| Formula | Symmetry | Functional | Result |
|---|---|---|---|
| LaIn2Ga | P4/mmm | r2SCAN meta-GGA | mean Bader basin volume (La) 23.2 Å³; mean Bader basin volume (In) 26.8 Å³; mean Bader basin volume (Ga) 24.8 Å³ |
| C38H34N6 | P-1 | r2SCAN+rVV10 | mean Bader basin volume (C) 10.6 Å³; mean Bader basin volume (H) 6.2 Å³; mean Bader basin volume (N) 15.3 Å³ |
| C8H4B2S6 | P21/c | r2SCAN+rVV10 | mean Bader basin volume (C) 11.4 Å³; mean Bader basin volume (H) 6.2 Å³; mean Bader basin volume (B) 7.2 Å³; mean Bader basin volume (S) 27.3 Å³ |
| NaIn5Se8 | P-42m | r2SCAN+rVV10 | mean Bader basin volume (Na) 10.5 Å³; mean Bader basin volume (In) 21.2 Å³; mean Bader basin volume (Se) 37.7 Å³ |
| intermetallic Hf3Al2 | P42/mnm | r2SCAN meta-GGA | mean Bader basin volume (Hf) 18.9 Å³; mean Bader basin volume (Al) 20.6 Å³ |
| Nb5Rh | Cmmm | r2SCAN meta-GGA | mean Bader basin volume (Nb) 16.5 Å³; mean Bader basin volume (Rh) 20.6 Å³ |
| cobalt iron titanium sulfide CoFeTi4S8 | P-1 | r2SCAN meta-GGA | mean Bader basin volume (Co) 10.5 Å³; mean Bader basin volume (Fe) 10.3 Å³; mean Bader basin volume (Ti) 9.1 Å³; mean Bader basin volume (S) 22.0 Å³ |
| Cr3NiP2 | Pmc21 | r2SCAN meta-GGA | mean Bader basin volume (Cr) 10.2 Å³; mean Bader basin volume (Ni) 11.1 Å³; mean Bader basin volume (P) 15.9 Å³ |